First-principles data

When tetragonal LaY (P4/mmm) is calculated with DFT-r2SCAN, the unit cell volume (2 atoms) is 71.80 Å³.
When orthorhombic Ca2ThS4 (Cmmm) is calculated with DFT (LDA), the unit cell volume is 359.2 Å³, the number of formula units Z is 2 and the volume per atom is 25.66 Å³.
We ran DFT-r2SCAN on Mg3Ta2O8 (Cmce) and found that its unit cell volume (Z = 4) is 623.5 Å³.
When β-quartz germania is calculated with PBE+D3(BJ), the unit cell volume is 149.6 Å³ and the number of formula units Z is 3.